Computed values

[r2SCAN meta-GGA] stannite Cu2CdGeS4: C11 = 105 GPa, C12 = 68.9 GPa, C13 = 64.0 GPa, C33 = 95.6 GPa, C44 = 40.5 GPa, C66 = 44.4 GPa
[r2SCAN meta-GGA] Ag2HfF6 [P-62m, no. 189]: C11 = 123 GPa, C12 = 90.5 GPa, C13 = 57.4 GPa, C33 = 148 GPa, C44 = 14.0 GPa
[r2SCAN meta-GGA] Ba2GeS3F2 [Pnma]: C11 = 84.9 GPa, C12 = 35.5 GPa, C13 = 22.1 GPa, C22 = 87.7 GPa, C23 = 35.9 GPa, C33 = 60.9 GPa
[r2SCAN meta-GGA] Y2Ni2Al3 [C2/m]: C46 = -5.8 GPa
[r2SCAN meta-GGA] Sc2Si9B36C [Cm]: C11 = 355 GPa, C12 = 49.0 GPa, C13 = 103 GPa, C22 = 391 GPa, C23 = 88.3 GPa, C33 = 336 GPa
[r2SCAN meta-GGA] La2InAlO6 [P21/c]: C46 = 9.4 GPa
[r2SCAN meta-GGA] Ru2AlSn [Fm-3m]: C11 = 372 GPa, C12 = 138 GPa, C44 = 107 GPa
[r2SCAN+rVV10] Ca5Al2Bi6 [Pbam, no. 55]: C11 = 60.9 GPa, C12 = 19.3 GPa, C13 = 29.3 GPa, C22 = 69.4 GPa, C23 = 22.3 GPa, C33 = 75.6 GPa
[r2SCAN+rVV10] β-Cu2HgI4: C11 = 35.1 GPa, C12 = 24.7 GPa, C13 = 19.4 GPa, C33 = 28.4 GPa, C44 = 12.0 GPa, C66 = 17.5 GPa
[r2SCAN+rVV10] CaAl2I8 [C2/m]: C44 = 4.6 GPa, C55 = 6.3 GPa, C66 = 4.3 GPa, C15 = -1.8 GPa, C25 = 0.5 GPa, C35 = 1.2 GPa
[r2SCAN meta-GGA] SrO2 [C2/c]: C11 = 147 GPa, C12 = 59.3 GPa, C13 = 69.0 GPa, C22 = 94.1 GPa, C23 = 28.8 GPa, C33 = 115 GPa
[r2SCAN+rVV10] CuHgSeBr [Pmma, no. 51]: C44 = 9.8 GPa, C55 = 11.9 GPa, C66 = 15.4 GPa
[r2SCAN meta-GGA] ZrTaAu [P4/nmm, no. 129]: C11 = 210 GPa, C12 = 122 GPa, C13 = 129 GPa, C33 = 238 GPa, C44 = 66.3 GPa, C66 = 81.2 GPa
[r2SCAN+U] CuCo(PO4)2 [P21/m]: C11 = 69.2 GPa, C12 = 3.1 GPa, C13 = 22.5 GPa, C22 = 294 GPa, C23 = 14.0 GPa, C33 = 118 GPa
[r2SCAN meta-GGA] La3BeScS7 [P63, no. 173]: C11 = 106 GPa, C12 = 34.5 GPa, C13 = 37.3 GPa, C33 = 85.1 GPa, C44 = 32.5 GPa
[r2SCAN+U] Ca2FeTaO6 [P21/m, no. 11]: C44 = 110 GPa, C55 = 82.4 GPa, C66 = 96.2 GPa, C15 = 1.0 GPa, C25 = -3.7 GPa, C35 = 4.4 GPa
[r2SCAN meta-GGA] ScCoNiSi2 [I-4m2, no. 119]: C11 = 251 GPa, C12 = 77.0 GPa, C13 = 118 GPa, C33 = 280 GPa, C44 = 91.9 GPa, C66 = 89.7 GPa
[r2SCAN meta-GGA] SrMg4Pt2 [P42/mnm]: C11 = 89.7 GPa, C12 = 44.7 GPa, C13 = 53.1 GPa, C33 = 106 GPa, C44 = 34.5 GPa, C66 = 25.2 GPa
[r2SCAN+rVV10] C5H4Br2CuN [P21/c, no. 14]: C46 = 1.2 GPa
[r2SCAN meta-GGA] CaPtIn2 [Cmcm]: C11 = 123 GPa, C12 = 51.6 GPa, C13 = 72.0 GPa, C22 = 105 GPa, C23 = 50.9 GPa, C33 = 104 GPa
[r2SCAN meta-GGA] CoRuAl2 [P4/mmm]: C11 = 364 GPa, C12 = 91.7 GPa, C13 = 104 GPa, C44 = 143 GPa, C66 = 118 GPa
[r2SCAN meta-GGA] PdAs2O6 [Pmna]: C11 = 121 GPa, C12 = 34.8 GPa, C13 = 27.6 GPa, C22 = 50.9 GPa, C23 = -2.4 GPa, C33 = 37.2 GPa
[r2SCAN meta-GGA] Ca3Au2Sn2 [C2/m, no. 12]: C44 = 32.8 GPa, C55 = 29.6 GPa, C66 = 19.1 GPa, C15 = 7.1 GPa, C25 = 9.2 GPa, C35 = 10.5 GPa
[r2SCAN+rVV10] AgZnGaTe3 [Cm, no. 8]: C44 = 23.7 GPa, C55 = 20.8 GPa, C66 = 13.8 GPa, C15 = -0.9 GPa, C25 = -5.4 GPa, C35 = 8.3 GPa
[r2SCAN meta-GGA] BaCrTeO6 [C2, no. 5]: C11 = 225 GPa, C12 = 97.6 GPa, C13 = 53.4 GPa, C22 = 211 GPa, C23 = 50.6 GPa, C33 = 117 GPa
[r2SCAN+rVV10] Ge7F16 [Cc, no. 9]: C46 = -0.8 GPa
[r2SCAN meta-GGA] HgZnS2 [Cm, no. 8]: C44 = 29.5 GPa, C55 = 24.3 GPa, C66 = 16.9 GPa, C15 = 2.3 GPa, C25 = 7.1 GPa, C35 = -10.9 GPa
[r2SCAN+rVV10] C10H8Br2CdN2 [C2/c, no. 15]: C11 = 19.0 GPa, C12 = 8.5 GPa, C13 = 13.7 GPa, C22 = 41.6 GPa, C23 = 6.7 GPa, C33 = 20.5 GPa
[r2SCAN+rVV10] KRe2O4F7 [P2/c, no. 13]: C44 = 13.7 GPa, C55 = 18.3 GPa, C66 = 16.1 GPa, C15 = 3.0 GPa, C25 = 0.1 GPa, C35 = -0.2 GPa
[r2SCAN+rVV10 and r2SCAN] luzonite-type InGa3As4: C11 = 108 GPa, C12 = 51.7 GPa, C44 = 52.7 GPa
[r2SCAN+U] MgFe4P12O36 [P1, no. 1]: C25 = -0.4 GPa, C34 = -3.1 GPa, C35 = 6.2 GPa, C45 = -3.4 GPa
[r2SCAN+rVV10] LaY3Se4 [P63/mmc]: C11 = 118 GPa, C12 = 58.1 GPa, C13 = 68.6 GPa, C33 = 111 GPa, C44 = 64.0 GPa